DFT results

Ta6MnRu (I4/mmm) | r²SCAN | width of the photon-energy range with hyperbolic dispersion: 0.00 eV | mean imaginary part of the interband dielectric function from 800 to 2500 nm: 36
cobalt arsenide sulfide (CoAsS) (P2<sub>1</sub>3, no. 198), conduction-band electrons | r²SCAN + spin-orbit coupling (remark: The undoped crystal's own electrons and holes change the coefficient by 10 μV/K or more up to 10¹⁹ per cm³ at 900 K, and the second set's often at heavier doping and lower temperature too. Those values hang on the gap, and on giving electrons and holes the same relaxation time. r2SCAN usually makes a gap too narrow. HSE06 gives these bands a gap of 1.72 eV) | Seebeck coefficient (1e+18 cm⁻³ doping, 300 K): -734 μV K⁻¹ | Seebeck coefficient (1e+19 cm⁻³ doping, 300 K): -536 μV K⁻¹ | Seebeck coefficient (1e+20 cm⁻³ doping, 300 K): -338 μV K⁻¹ | Seebeck coefficient (1e+21 cm⁻³ doping, 300 K): -148 μV K⁻¹
VTaNaO<sub>5</sub> (C2/c, no. 15) | r²SCAN+U | electron effective mass along b: 1.5 m_0 | conduction-band effective mass at 20° from the c axis: 1.6 m_0 | effective mass of conduction electrons along a direction inclined 20° to the reciprocal lattice vector a*: 2.3 m_0
VY<sub>2</sub>O<sub>5</sub> (C2/c, no. 15), 1s core orbital of oxygen | r²SCAN+U | binding energy relative to the valence band maximum: 530.02 eV
germanium carbide (GeC) (R-3m, no. 166), under biaxial strain of -1.5% in the (0001) plane | GFN1-xTB (tight binding) | elastic strain energy: 6.387 meV atom⁻¹ | average in-plane stress (tensile positive): -5.447 GPa
Fe2RhAu, (100) film, about 8 Å thick ({110} on the underlying tetragonal axes) | TM | DOS within ~0.2 eV of E<sub>F</sub>: 0.920 states/eV per atom | near-E<sub>F</sub> spin polarization: -57.98 % | maximum local spin moment: 3.104 μB
CuBiTe<sub>2</sub> (P3m1, no. 156) | r²SCAN | r2SCAN electronic dielectric constant: 26.71
glaserite-type V<sub>2</sub>LuRb<sub>3</sub>O<sub>8</sub> | HSE | calculated lowest direct bandgap: 5.12 eV | calculated fundamental gap including spin–orbit effects: 4.94 eV
Bi<sub>4</sub>Ti<sub>3</sub>Y (Fmmm, no. 69) | r²SCAN | volume-normalized absorption cross section of a small nanosphere in water (400–700 nm): 13 μm²/μm³ | volume-normalized absorption cross section of a small nanosphere in water (700–1350 nm): 3.8 μm²/μm³
La2PtCuN (P4/mmm) | HSE | DOS within ~0.2 eV of E<sub>F</sub>: 0.506 states/eV per atom
Al<sub>2</sub>SbP (P-4m2, no. 115) | r²SCAN+rVV10 shifted to the HSE06 gap | calculated absorption onset relative to the band gap: 0.80 eV | direct absorption edge (α = 10 μm⁻¹): 3.26 eV | α<sub>dir</sub>(589 nm): 1.1 per μm | theoretical maximum power conversion efficiency of a 0.5 μm thick solar cell from direct absorption: 15.9 %
VPt<sub>3</sub> on top of GaAs(100) | r²SCAN with HSE06 band edges (remark: this method failed its lab check) | E<sub>c</sub> − E<sub>F</sub> at the interface: 0.68 eV | E<sub>F</sub> − E<sub>v</sub> at the interface: 0.55 eV
NiTlTeO<sub>6</sub> (P4<sub>2</sub>nm, no. 102) | r²SCAN+U | effective mass of electrons: 4.60 m_0
C<sub>8</sub>H<sub>7</sub>Cl<sub>2</sub>N<sub>3</sub>S (P-1, no. 2) | r²SCAN+rVV10 shifted to the HSE06 gap | RI at 589 nm (vibration direction 31° from a): 1.57 | n (λ = 589 nm, E at 21° to b): 1.99 | 589 nm refractive index for polarization 36° off the c-axis: 2.58
AgNi<sub>6</sub>Fe (P4/mmm, no. 123) | r²SCAN + spin-orbit coupling | net spin magnetization: 0.88 T
amorphous zirconium-oxygen (33.3 at.% Zr and 66.7 at.% O), holes trapped by the film itself, averaged over sites | HSE (remark: this method missed its lab check; a learned potential made the glass; only 1 of 6 sites gave a value) | vertical defect level above E<sub>v</sub>, charge state +1 to +2: -0.57 eV | vertical CTL (+1 → +2) depth from the CBM: 5.54 eV